Calculated properties

Formula, Symmetry, Theory, Remark, Result
trigonal Sn₃Pb₃Si₂, P3m1, DFT (LDA), -, unit-cell volume (Z = 1) 244.9 Å³
rhombohedral CrMo₃F₁₂, R-3, DFT-PBE, -, unit-cell volume (hexagonal axes) 713.8 Å³; number of formula units Z 3
tetragonal Mn₄Ni₅, I4/mmm, MACE-MPA-0 (machine-learned potential), not the ground state, volume of the conventional unit cell 212.6 Å³; number of formula units Z 2
tetragonal Sc₅Ag₄Al, P4/mmm, DFT-PBEsol, -, unit cell volume 192.8 Å³; number of atoms in the cell 10; volume per atom 19.28 Å³
monoclinic HfBr₄, P2/c, PET-OMAD-S+D3(BJ) (machine-learned potential), -, volume of the unit cell 293.5 Å³; number of formula units Z 2
monoclinic Ba₃SrAg₄Te₆, Cm, OFR2, -, conventional cell volume 885.3 Å³; number of atoms in the cell 28
rhombohedral Ge₅Te₆, R-3m, r2SCAN+D4, -, "volume of the unit cell (hexagonal axes, 33 atoms) 910.8 Å³"
MgYCu4, F-43m, DFT-PBEsol, -, volume of the unit cell 361.0 Å³; number of formula units Z 4
rocksalt BaTe, Fm-3m, HSEsol+SOC, -, volume of the unit cell 337.4 Å³; number of atoms in the cell 8
wurtzite AlSb, P63mc, rev-vdW-DF2, -, conventional cell volume 119.4 Å³; number of atoms in the cell 4
rhombohedral AgInS₂, R-3m, DFT-PBEsol, -, conventional cell volume (hexagonal axes) 229.8 Å³; number of formula units Z 3
Ti3Cu2Al, Pmmn, DFT (LDA), -, unit cell volume 168.9 Å³; number of formula units Z 2; volume per atom 14.08 Å³